Computed values

Task: estimate the r2SCAN meta-GGA result for W3Ta2Nb [P2/m, #10].
Answer: crystal density 16.61 g/cc, mean nearest-neighbour distance 2.779 Å, a-axis lattice constant 2.806 Å, lattice parameter b 4.533 Å, unit-cell parameter c 7.910 Å and interaxial angle β in the conventional cell 90.23 °

Q: What does r2SCAN meta-GGA give for Zr3Sn3Ta2N2 [Fmmm]?
A: The crystal density is 9.232 g/cc, the mean nearest-neighbour distance is 2.394 Å, the a-axis lattice constant is 8.621 Å, the lattice parameter b is 8.760 Å, the unit-cell parameter c is 9.715 Å and the average of the 2 shortest interatomic distances from the Sn site is 2.374 Å.